First-principles data

At the r2SCAN meta-GGA level, AlCuMg2Te4 (I-42m) shows an E_f of -0.72 eV per atom.